Simulation summary

According to r²SCAN+rVV10, CdBeTe$_{2}$ in Cm has a n(Cd 4d) per atom summed over filled states of 10, a band center ε_4d − E$_{VBM}$ of occupied Cd states of -8.60 eV, a n(Te 5s) per atom summed over filled states of 1.6, a band center ε_5s − E$_{VBM}$ of occupied Te states of -11.22 eV, a n(Te 5p) per atom summed over filled states of 4.6 and a band center ε_5p − E$_{VBM}$ of occupied Te states of -2.57 eV.